Calculated properties

## Mg5I2O12 (R-3, rhombohedral)
HSE06 results
theoretical smallest valence-to-conduction band separation at the same k-point: 4.05 eV